* PNO (Cc): rev-vdW-DF2 unit cell volume 148.7 Å³, number of atoms in the cell 12, volume per atom 12.39 Å³
* monoclinic Au2Ga2PtSn2 (#12): r2SCAN unit cell volume (Z = 2) 285.9 Å³
* marcasite-type RuP2 (Pnnm): RPBE unit cell volume (Z = 2) 89.52 Å³
* hexagonal As2CuLaNaNi (#187): PET-OMat-S (machine-learned potential) unit cell volume 246.9 Å³, number of atoms in the cell 12
* cubic HgIn16O32Zn7 (#215): r2SCANh unit cell volume (56 atoms) 715.7 Å³
* tetragonal CaCs2H4 (#139): r2SCAN+rVV10 unit cell volume 318.1 Å³, number of atoms in the cell 14
* hexagonal La2O3: optB88-vdW unit cell volume 82.29 Å³, number of atoms in the cell 5
* V3Al (Pm-3n): PET-MAD-S 1.6 (machine-learned potential) unit cell volume 109.8 Å³, number of atoms in the cell 8, volume per atom 13.72 Å³
* orthorhombic Br2F2Nb (#71): r2SCAN+rVV10 unit cell volume (20 atoms) 425.2 Å³
* tetragonal AuBSe2 (#122): PBEsol+D3(BJ) unit cell volume (Z = 4) 290.0 Å³
* cubic Mg2Y (#227): HSE06 unit cell volume (24 atoms) 628.4 Å³, volume per atom 26.18 Å³
* tetragonal BeTe4Zn3 (#121): PET-OMAD-S+D3(BJ) (machine-learned potential) unit cell volume 406.8 Å³, number of atoms in the cell 16